At the r2SCAN+SOC level, Hf<sub>4</sub>SiN<sub>2</sub> [Cmcm, orthorhombic] shows a N(E) within ~0.4 eV of E<sub>F</sub> of 0.344 states/eV per atom.
At the GGA-PBEsol level, a neutral Sb-on-In antisite defect (next to 1 Sb and 5 Se) in In<sub>3</sub>SbSe<sub>2</sub> [I4/mmm, tetragonal] (30-atom supercell) shows a N(E) within ~0.4 eV of E<sub>F</sub> of 0.323 states/eV per atom.
At the r2SCAN+D3(BJ)-ATM level, Hf incorporated on the Ti sublattice in TiV<sub>5</sub>W<sub>2</sub> [I4/mmm, tetragonal] (1 of 4 replaced) shows a N(E) within ~0.4 eV of E<sub>F</sub> of 1.337 states/eV per atom.
According to r²SCAN, PtGeNiSi<sub>3</sub> [Pm, monoclinic] has a N(E) within ~0.4 eV of E<sub>F</sub> of 0.278 states/eV per atom.
At the GAM level, La<sub>5</sub>AgPb<sub>3</sub> [P6<sub>3</sub>/mcm, hexagonal] shows a N(E) within ~0.4 eV of E<sub>F</sub> of 1.398 states/eV per atom.
According to LDA, Co3Ni3Pt2 [Pmmm] (1 + 1 superlattice) has a N(E) within ~0.4 eV of E<sub>F</sub> of 1.282 states/eV per atom, an electron spin polarization in an energy window around E<sub>F</sub> of -49.88 %, a maximum atom-resolved spin moment of 1.688 μB, a magnetocrystalline anisotropy energy E<sub>MCA</sub> (positive favors an easy axis) of 0.286 meV atom⁻¹, a K<sub>u</sub> of 4.037 MJ/m³ and an orbital moment m<sub>orb</sub> of the most strongly magnetic element of 0.079 μB.
At the GGA-PBEsol level, Sr incorporated on the Ba sublattice in Ba<sub>4</sub>Zn<sub>4</sub>N [I4/mmm, tetragonal] (1 of 16 replaced) shows a N(E) within ~0.4 eV of E<sub>F</sub> of 0.696 states/eV per atom.
At the LDA level, ScHf<sub>3</sub>Co<sub>8</sub> [R3m, rhombohedral] shows a N(E) within ~0.4 eV of E<sub>F</sub> of 1.302 states/eV per atom.
According to HISS+SOC, Sb incorporated on the Sn sublattice (site 2 of 2) in NbMoSn<sub>2</sub>S<sub>8</sub> [Pmm2, orthorhombic] (1 of 4 replaced) has a N(E) within ~0.4 eV of E<sub>F</sub> of 0.212 states/eV per atom.
According to HSE06, Ta<sub>3</sub>C<sub>2</sub>As [P6<sub>3</sub>/mmc, hexagonal] has a N(E) within ~0.4 eV of E<sub>F</sub> of 0.340 states/eV per atom.
According to rev-vdW-DF2, Ba<sub>5</sub>Sr<sub>3</sub>Ca<sub>2</sub>Zn<sub>2</sub> [I4mm, tetragonal] (ordered I4mm structure with 47% unlike-atom pairs) has a N(E) within ~0.4 eV of E<sub>F</sub> of 1.182 states/eV per atom.
At the HSE03 level, Re incorporated on the Pt sublattice in Pt<sub>2</sub>Si<sub>3</sub> [P6<sub>3</sub>/mmc, hexagonal] (doped with 25% rhenium) shows a N(E) within ~0.4 eV of E<sub>F</sub> of 0.339 states/eV per atom.
According to HSEsol, Ti5Se4 [I4/m] has a N(E) within ~0.4 eV of E<sub>F</sub> of 0.551 states/eV per atom.
At the HSE12s level, neutral interstitial Al in ScAl<sub>2</sub> [Cmmm, orthorhombic] (72-atom supercell) shows a N(E) within ~0.4 eV of E<sub>F</sub> of 0.331 states/eV per atom.
According to GGA-PBEsol, Sc incorporated on the Zr sublattice in ZrTiPd<sub>2</sub>Cu<sub>2</sub>In<sub>2</sub> [P-4m2, tetragonal] (1 of 4 replaced) has a N(E) within ~0.4 eV of E<sub>F</sub> of 0.491 states/eV per atom.
According to LDA, Hf3NbO8 [P-4m2] (-0.75% biaxial strain in the (001) plane) (remark: doubtful: the average over energy may be far from the value at the Fermi level itself, and can even change the other way) has a N(E) within ~0.4 eV of E<sub>F</sub> of 0.303 states/eV per atom.
At the HSEsol level, ordered HfTe<sub>1.5</sub>Se<sub>0.5</sub> [Cm, monoclinic] shows a N(E) within ~0.4 eV of E<sub>F</sub> of 0.109 states/eV per atom.
At the HSE06 level, Ni<sub>3</sub>GeSe<sub>4</sub> [Pc, monoclinic] shows a N(E) within ~0.4 eV of E<sub>F</sub> of 0.515 states/eV per atom.
At the GGA-PBEsol level, Ca substituting for Mg (site 3 of 3) in Mg5Pd4Sn [P4/mmm] (1 in 20) shows a N(E) within ~0.4 eV of E<sub>F</sub> of 0.316 states/eV per atom.
According to r²SCAN, Ni2SeO [Fmmm] has a N(E) within ~0.4 eV of E<sub>F</sub> of 0.665 states/eV per atom and a maximum phonon frequency at Γ (simulation cell) of 473.8 cm-1.
At the MS-B86bl level, TiMo<sub>3</sub>Ge<sub>8</sub> [Pm, monoclinic] shows a N(E) within ~0.4 eV of E<sub>F</sub> of 0.404 states/eV per atom.
At the r²SCAN level, Ti2MoWAg6Al6 [Fmmm] (+1.2% uniaxial strain along [010]) (remark: doubtful: it relaxed to a cell whose proportions differ from the given one's by over 8%) shows a N(E) within ~0.4 eV of E<sub>F</sub> of 0.628 states/eV per atom, an energy relative to the unstrained structure of -0.223 meV atom⁻¹ and an applied uniaxial stress (σ > 0 for tension) of -0.871 GPa.
According to LDA (VWN), Pt incorporated on the Ni sublattice (next to 12 Ni) in Ni<sub>7</sub>Sn [Fm-3m, cubic] (1 of 28 replaced) has a N(E) within ~0.4 eV of E<sub>F</sub> of 1.458 states/eV per atom, an electron spin polarization in an energy window around E<sub>F</sub> of -22.82 % and a maximum atom-resolved spin moment of 0.440 μB.
At the r²SCAN level, In3Sn [P4/mmm] (remark: doubtful) shows a N(E) within ~0.4 eV of E<sub>F</sub> of 0.458 states/eV per atom.